Calculated properties

Calculations on CrTiCP in Pm, No. 6 with PW91 yield a unit-cell volume (Z = 2) of 93.83 Å³.
With r2SCAN+U, we obtain for LiNiFe2F7 in P-1, No. 2 a volume of the conventional unit cell (22 atoms) of 252.1 Å³ and a volume per atom of 11.46 Å³.
With hybrid DFT (HSE06), we obtain for CsCl-type PdLi a cell volume of 26.34 Å³ and a number of atoms in the cell of 2.
Calculations on Mg2STe in P3m1, No. 156 with PBEsol+D3 yield a volume of the conventional unit cell of 109.5 Å³ and a number of formula units Z of 1.
Calculations on Tl2SbBi in P4/mmm, No. 123 with PET-OMAD-S (machine-learned potential) yield a unit cell volume (4 atoms) of 116.2 Å³.
Calculations on Bi3O in P63/mcm, No. 193 with DFT (PBEsol) yield a volume of the conventional unit cell (8 atoms) of 185.1 Å³.
With Stillinger-Weber (force field), we obtain for Zn4TeSeS2 in P-42m, No. 111 a unit-cell volume of 182.8 Å³, a number of formula units Z of 1 and a volume per atom of 22.85 Å³.
Calculations on LuVB4 in P6/mmm, No. 191 with DFT (r2SCAN) yield a conventional cell volume (Z = 2) of 111.2 Å³ and a volume per atom of 9.270 Å³.